InS (indium monosulfide) (space group Pnnm), temperature: 300, bands: hse06, carriers: electrons, doping: 19; perturbation theory (r²SCAN); electronic permittivity, as AMSET was given it: 7.8